According to DFT-PBE, Ce₂B₇C [P4bm] has a unit cell volume of 203.6 Å³ and a number of atoms in the cell of 20. At the SevenNet-l3i5 (machine-learned potential) level, Sn₃Al [P6̄m2] (remark: doubtful: it relaxed to a cell whose proportions differ from the given one's by over 8%) shows a volume of the unit cell (Z = 1) of 100.8 Å³ and a volume per atom of 25.21 Å³. According to r²SCAN+rVV10, MgCd3Cl8 [R-3m] has a unit cell volume (hexagonal axes) of 868.0 Å³, a number of formula units Z of 3 and a volume per atom of 24.11 Å³. According to PET-OMat-S (machine-learned potential), TiMoN2 [P-6m2] has a cell volume of 39.13 Å³ and a number of atoms in the cell of 4.